crystal, symmetry, functional, result
AlSr3K3P4, P6_3mc, r²SCAN+rVV10, volume of the conventional unit cell (Z = 2) 627.9 Å³
B2 MgY, Pm-3m, B3LYP, unit cell volume 55.94 Å³; number of formula units Z 1